DFT results

r²SCAN+U predicts that trigonal SrNiCoF₆ [No. 163] (at 300 K) has an upper cut-off frequency enclosing 50% of the integrated spectral thermal conductivity κ(ω) of 54 1/cm and an upper cut-off frequency enclosing 90% of the integrated spectral thermal conductivity κ(ω) of 129 1/cm.